Computed values

formula  symmetry  case  method  remark  result
tetragonal Ba<sub>5</sub>TlI<sub>4</sub>  I4/m, #87  -  r2SCAN+rVV10  -  bare Drude plasma energy 1.83 eV; minimum unscreened ħω_p over polarizations 1.67 eV; first (lowest) plasmon energy 7.83 eV; opaque-surface solar absorptance α<sub>sol</sub> 65 %; visible light transmission (VLT) through a 10 nm film 63 %; width of the energy range where the principal components of Re ε differ in sign 0.00 eV
Tl2Ba2O5  Pnma  -  r2SCAN meta-GGA  -  electric field gradient V<sub>zz</sub> at Ba 7.12 ×10²¹ V/m²; barium electric field gradient (EFG) asymmetry parameter 0.23; abs(C<sub>Q</sub>) for Ba 40.6 MHz; highest Ba NQR frequency 20.5 MHz
tetragonal SnZn<sub>3</sub>Ag<sub>4</sub>Sr<sub>2</sub>  P-4m2, #115  -  r2SCAN meta-GGA  -  calculated electronic band gap 0.0 eV
cubic AlGa<sub>7</sub>As<sub>8</sub>  F-43m, #216  As-on-Ga antisite defect, at (0, 0, 0), Wyckoff 4a  HSE06 hybrid DFT  further charges may be stable  ZPL position for hole capture by a center of charge 0 0.92 eV; lattice relaxation energy for hole capture by the 0 charge state 0.14 eV; mean phonon energy E<sub>ph</sub> for capture of a hole by the 0 charge state 25 meV; lower limit on the Huang–Rhys factor for hole capture by a center of charge 0 5.8; crossing-point barrier for nonradiative multiphonon hole capture by the center in charge state 0 1.04 eV; PL peak position for radiative hole capture by the 0 charge state 0.78 eV